* gamma-VH2 (Fm-3m): r2SCAN D_calc 4.79 g/cc, cohesive energy (E_coh) 3.35 eV/atom, electronic DOS g(EF) 0.44 per eV per atom; vs experiment: density = 4.51 g/cm³, cohesive energy = 3.42 eV per atom
* BaIr2BP (P4/nmm): r2SCAN with the coupling to phonons Sommerfeld constant γ from r2SCAN 8.35 mJ/(mol K²)
* ScBe4Al (F-43m): r2SCAN D_calc 2.59 g/cc, cohesive energy (E_coh) 3.83 eV/atom, electronic DOS g(EF) 0.32 per eV per atom
* Zr3Os2Pt (P-3m1): r2SCAN calculated band gap 0.00 eV